Computed values

Formula & Symmetry & Method & Magnetic moment per atom [μ_B/atom] \\
\hline
FrLaO$_{2}$ & #122 & hybrid DFT (HSE06) & 0.00 \\
YSbP$_{4}$ & #11 & DFT (r2SCAN) & 0.00 \\
MnNbS$_{3}$ & #155 & HSE06+D3 & 0.00 \\
Na4CuAgAs2 & #51 & r²SCAN+rVV10 & 0.00 \\
Tl$_{2}$GeTe$_{5}$ & #140 & r²SCAN+rVV10 & 0.00 \\
Mn$_{2}$BeAl & #225 & DFT (r2SCAN) & 1.58 \\
Mn$_{2}$ZrSn & #225 & DFT (r2SCAN) & 1.51 \\
Sr$_{2}$BC$_{2}$N$_{2}$(CN) & #8 & hybrid DFT (HSE06) & 0.00 \\
SrTlVO$_{4}$ & #19 & DFT (r2SCAN) & 0.00 \\
Na$_{2}$CdO$_{2}$ & #137 & DFT (r2SCAN) & 0.00 \\
ZrTeS2 & P21/m & r²SCAN+rVV10 & 0.00 \\
KBBF & #155 & DFT (r2SCAN) & 0.00 \\
cadmium silicon phosphide & #122 & hybrid DFT (HSE06) & 0.00 \\
Heusler LuPd2In & Fm-3m & DFT (PBEsol) & 0.00 \\
RbNaTl$_{2}$OBr$_{2}$ & #44 & rev-vdW-DF2 & 0.00 \\
Be$_{3}$CrO$_{6}$ & #157 & DFT (r2SCAN) & 0.00 \\
Ga(NH$_{2}$)F$_{2}$ & #20 & HSE06+D3 & 0.00 \\
Lu2Mn3Rh & Cmcm & DFT (r2SCAN) & 0.00 \\
WZ indium phosphide & - & hybrid DFT (HSE06) & 0.00 \\
Cs$_{6}$RbPdTe$_{2}$ & #1 & DFT (PBE) & 0.00 \\
SrHgSbH & #129 & DFT (r2SCAN) & 0.00 \\
La$_{2}$Al & #140 & DFT (PBE) & 0.00 \\
ilmenite sodium niobate & - & DFT (r2SCAN) & 0.00 \\
Cs$_{2}$TlCl$_{5}$ & #123 & DFT (r2SCAN) & 0.00 \\